Task: estimate the r²SCAN+rVV10 result for amorphous C:H (34 at.% H, mass density 2.547 g cm⁻³) (remark: a learned potential made the glass).
Answer: modulus of elasticity 413.509 GPa, mean coordination 3.661, mean nearest-neighbour bond distance 1.497 angstrom, formation energy relative to the pure elements 0.316 eV atom⁻¹ and pressure 22.742 GPa

Q: What does r²SCAN+rVV10 give for tetragonal AlSrBa₂O (space group P4/mmm)?
A: The magnitude of e²qQ/h at the Sr site is 96.7 MHz, the highest Sr NQR frequency is 16.1 MHz, the EFG V_zz (Al) is 2.63 ×10²¹ V/m², the asymmetry parameter η of the Al EFG tensor is 0.00, the magnitude of e²qQ/h at the Al site is 9.32 MHz and the highest Al NQR frequency is 2.79 MHz.

Task: estimate the r²SCAN+rVV10 result for the (210) facet of tetragonal BiPb₃Pt (space group P4₂/mnm) (Pb-terminated, with Pb and 2 Pb beneath).
Answer: direction-averaged surface stress (tensile positive) 0.7 N/m

Q: What does r2SCAN give for Zn4Se3S (space group I-42m)?
A: The G-modulus is 31 GPa and the modulus of elasticity is 82 GPa.

Task: estimate the r2SCAN result for monoclinic Al₃Nb₄Y₂N₃ (space group C2/c).
Answer: EFG V_zz (Y) 2.98 ×10²¹ V/m² and asymmetry parameter η of the Y EFG tensor 0.12

Q: What does optB88-vdW give for monoclinic W₃TaC₂N₂ (space group Cm) (ε = +1.6% along [001], all other strain components zero)?
A: The calculated bandgap is 0.00 eV.

Q: What does r²SCAN+rVV10 give for C2/m Nb2Se(001) on Pbcn V2C(110)?
A: The work of separation per unit area is 2.81 J m-2, the minimum interfacial distance is 2.21 angstrom and the ΔΦ (Nb₂Se relative to V₂C) is 0.486 eV.

Task: estimate the RPA+ on r²SCAN's orbitals result for interstitial Cl (Clᵢ) diffusion in zinc-blende ZnTe (q = +1) (remark: The final single points moved r2SCAN's barrier by -0.15 eV, so it depends on the k-points, or on which electronic state a run finds; this method missed its lab check).
Answer: migration barrier in all three dimensions 0.54 eV

Q: What does r2SCAN give for orthorhombic RuTm₂B₆ (space group Pbam)?
A: The unscreened Drude ħω_p is 1.74 eV, the smallest principal value of unscreened ħω_p is 1.32 eV, the lowest plasmon energy ħω_pl is 20.58 eV, the percentage of solar radiation absorbed by an opaque slab is 54 %, the visible transmittance T_vis at a film thickness of 10 nm is 23 % and the bandwidth of hyperbolic dispersion is 0.00 eV.

Q: What does r²SCAN+rVV10 give for orthorhombic ZrGeTeSe₃ (space group Cmc2₁)?
A: The effective hole mass along the crystallographic c axis is 0.26 mₑ, the hole effective mass along [100] is 0.76 mₑ and the b-axis hole mass m_h,b is 1.2 mₑ.

Q: What does HSE06 give for triclinic Li₂Fr₂GeO₄ (space group P-1)?
A: The calculated direct band gap is 4.69 eV, the calculated SOC-corrected band gap is 4.56 eV and the calculated E_g^dir (with SOC) is 4.64 eV.

Task: estimate the r2SCAN result for 21R-carborundum (uniaxial strain ε = +2.4% along [1-100]).
Answer: E_strain 8.968 meV atom⁻¹ and uniaxial stress σ (positive in tension) 11.50 GPa

Q: What does HSE06 give for the (110) facet of tetragonal ordered CuIn₀.₅Al₀.₅Se₂ (space group I-4) (Se-terminated, with CuAl beneath, from the bulk band edges)?
A: The conduction band minimum below the vacuum level is 4.42 eV.

Task: estimate the r2SCAN result for rhombohedral GaNaSiO₄ (space group R3).
Answer: net magnetization 0.00 Bohr magnetons per atom

Task: estimate the r²SCAN+U result for orthorhombic VAlF₅ (space group Immm).
Answer: V local moment 2.25 Bohr magnetons

Q: What does r2SCAN give for monoclinic Ba₆Ge₂O (space group P2₁/c)?
A: The hydrostatic pressure coefficient of the energy gap is -45.8 meV/GPa, the calculated band gap volume deformation potential is 1.01 eV, the calculated slope of the minimum direct gap vs. ln(V/V_0) is 1.01 eV and the inverse volume compressibility is 22.2 GPa.

Q: What does r²SCAN+rVV10 give for cubic ScF₃ (110)/cubic Si (110), lattice match 2?
A: The work of separation per unit area is 1.30 J m-2, the minimum interfacial distance is 1.73 angstrom and the interface dipole is -0.0812 eV.

Q: What does PBEsol give for thortveitite-type indium pyrosilicate (uniaxial strain ε = +1% along [001])?
A: The minimum optical phonon frequency ω_min at the Γ point (imaginary modes negative) is 106.9 cm^-1, the mean clamped-ion dielectric constant is 3.470 and the direction-averaged n(0) is 1.863.

Task: estimate the r2SCAN result for double perovskite CaSr₂TeO₆ (at T = 600 K).
Answer: cubic-to-harmonic force ratio in percent at classical thermal displacements 20, four-phonon percentage of the total scattering rate of heat-carrying phonons 18 and coherence contribution to lattice thermal conductivity in percent 30

Q: What does r²SCAN+U give for cubic Ga₄Mn₃AcO₁₂ (space group Im-3)?
A: The energy above the convex hull is 23 meV atom⁻¹, the ρ is 6.91 g/cc and the formation enthalpy with spin-orbit coupling is -2.323 eV atom⁻¹.

Q: What does r2SCAN give for tetragonal Ga₂BiS₄ (space group P4/nnc) (at T = 600 K)?
A: The κ-weighted median phonon group velocity for transport along the least conductive direction is 1.5 km s⁻¹ and the median relaxation time of heat-carrying phonons along the lowest-κ direction is 23 ps.

Q: What does r²SCAN+rVV10 with HSE06 band edges give for fcc Pd (100)/cubic Y₃Al₅O₁₂ (100) (remark: this method failed a lab check: a barrier's change between two metals on one substrate)?
A: The Φ_Bn is 2.96 eV and the Φ_Bp is 3.28 eV.

Q: What does PBEsol give for TiTa2NiSi4 (space group Pmm2) (at 1.5 GPa)?
A: The V/N is 14.1 Å3/atom.

Task: estimate the r²SCAN with spin–orbit coupling result for conduction-band electrons in orthorhombic Ti₂GeO₆ (space group Ibam).
Answer: maximum power factor per unit relaxation time (PF/τ) at 300 K 12 ×10¹⁰ W/(m K² s), maximum power factor per unit relaxation time (PF/τ) at 600 K 25 ×10¹⁰ W/(m K² s) and maximum power factor per unit relaxation time (PF/τ) at 900 K 29 ×10¹⁰ W/(m K² s)

Task: estimate the r²SCAN+U result for orthorhombic FeLa₃O₆ (space group Cmc2₁).
Answer: Λ_50 (r2SCAN+U phonon BTE, 300 K) 46.2 nm and 4-phonon to total scattering rate ratio τ_4ph⁻¹/τ_tot⁻¹ for heat-carrying modes (phonon BTE, r2SCAN+U, 300 K) 6.9 %

Task: estimate the r²SCAN+rVV10 result for Fm-3m Pt(111) on P-6m2 InSe(0001) (remark: this method failed a lab check: work of separation).
Answer: work of separation per unit area 0.863 J m-2

Q: What does r²SCAN+rVV10 shifted to the HSE06 gap give for monoclinic ordered BaTe₀.₅Se₂.₅ (space group Cm)?
A: The calculated absorption edge offset above E_g is 0.07 eV, the direct absorption onset at α = 10 μm⁻¹ is 1.35 eV and the ideal solar conversion efficiency of a 0.5 micron thick PV cell without phonon-assisted absorption is 29.2 %.

Task: estimate the r²SCAN+rVV10 result for R-3m NaLuS2(10-11) on R-3m NaHF2(01-12), fit 2.
Answer: work of separation per unit area 0.433 J m-2, minimum interfacial distance 2.20 angstrom and interface dipole 0.789 eV

Q: What does r2SCAN give for cubic AuCu₄Ta (space group F-43m)?
A: The number of 5d electrons per tantalum atom in filled states is 4.1, the centroid of the occupied Ta 5d PDOS (E_VBM = 0) is -3.13 eV, the number of 3d electrons per copper atom in filled states is 9.7, the centroid of the occupied Cu 3d PDOS (E_VBM = 0) is -3.52 eV, the number of 5d electrons per gold atom in filled states is 9.6 and the centroid of the occupied Au 5d PDOS (E_VBM = 0) is -5.58 eV.

Q: What does r2SCAN give for trigonal ordered Sn₀.₅Ge₁.₅C (space group P3m1)?
A: The V/N is 17.0 Å3/atom.

Task: estimate the r2SCAN result for rhombohedral Ta₄Ag₂O₁₁ (space group R-3c).
Answer: rms displacement of Ag along c at 298 K 0.143 angstrom, rms vibrational amplitude of silver in a direction perpendicular to c at 298 K 0.140 angstrom, rms displacement of Ta along c at 298 K 0.066 angstrom, rms vibrational amplitude of tantalum in a direction perpendicular to c at 298 K 0.070 angstrom, rms displacement of O along c at 298 K 0.085 angstrom and rms vibrational amplitude of oxygen in a direction perpendicular to c at 298 K 0.088 angstrom

Q: What does r2SCAN give for EuNiSi2 (space group Cmcm)?
A: The Drude plasma energy ħΩ_p is 2.76 eV, the v_F,rms is 2.97 ×10⁵ m/s, the electrical resistivity times electron MFP is 20.9 ×10⁻¹⁶ Ω m², the lowest Drude plasma frequency is 2.25 eV, the largest principal value of ω_p is 3.02 eV and the ρλ product along the best axis is 17.4 ×10⁻¹⁶ Ω m².